First-principles data

Sr3Lu4O9 [R3]
functional: r2SCAN+D3(BJ)
unit cell volume (hexagonal axes): 728.5 Å³
number of formula units Z: 3

GaInAu3Ag [P21/m, no. 11]
functional: r2SCAN meta-GGA
unit cell volume: 218.9 Å³
number of atoms in the cell: 12
volume per atom: 18.24 Å³

K2Sn2Se5 [C2/c]
functional: DFT-LDA
unit cell volume: 1016 Å³
number of atoms in the cell: 36

PbCd2S3 [Cmmm]
functional: PET-OMat-S (machine-learned potential)
unit cell volume (12 atoms): 315.7 Å³
volume per atom: 26.31 Å³

Tl2BaTe4 [Cccm, no. 66]
functional: DFT (PBEsol)
unit-cell volume (Z = 4): 1040 Å³

Co4Sc2BCSi2 [Amm2, no. 38]
functional: AM05
cell volume V (20 atoms): 222.8 Å³

AlInHf2 [I-4m2, no. 119]
functional: MACE-MPA-0 (machine-learned potential)
unit cell volume: 162.6 Å³
number of formula units Z: 2
volume per atom: 20.32 Å³

MgYPt4Al2 [R-3m]
functional: PET-OMat-S (machine-learned potential)
unit cell volume (hexagonal axes): 413.7 Å³
number of atoms in the cell: 24
volume per atom: 17.24 Å³